Calculated properties

## pseudobrookite-type iron dititanate
r2SCANh results
band gap by r2SCANh: 1.36 eV
excess of the least direct gap over the band gap by r2SCANh: 0.05 eV